Task: estimate the PET-MAD-S 1.6 (machine-learned potential) result for Nb2TaSrC6 (space group No. 8).
Answer: unit cell volume (Z = 2) 250.9 Å³ and volume per atom 12.55 Å³

Task: estimate the r2SCAN result for HfTi2Bi (space group P4/mmm).
Answer: unit cell volume (Z = 1) 80.08 Å³ and volume per atom 20.02 Å³

Q: What does HSE06 give for Ir2CaSiGe (space group No. 107)?
A: The unit cell volume is 171.7 Å³, the number of atoms in the cell is 10 and the volume per atom is 17.17 Å³.

Q: What does r2SCAN+U give for TiMnLiO4 (space group No. 15)?
A: The unit cell volume (Z = 4) is 296.8 Å³ and the volume per atom is 10.60 Å³.

Q: What does MACE-MPA-0 (machine-learned potential) give for Fe2CrTiTa4 (space group No. 123)?
A: The unit cell volume is 122.3 Å³ and the number of formula units Z is 1.

Task: estimate the r2SCAN result for Al5Ga3N7As (space group No. 156).
Answer: unit cell volume (16 atoms) 200.5 Å³

Task: estimate the r2SCAN+rVV10 result for Mn12Si3Ge (space group No. 221) (remark: doubtful: the cell isn't fully relaxed).
Answer: unit cell volume 173.8 Å³ and number of formula units Z 1

Q: What does SOGGA give for RuMo4Ni (space group P3m1)?
A: The unit cell volume (6 atoms) is 85.72 Å³.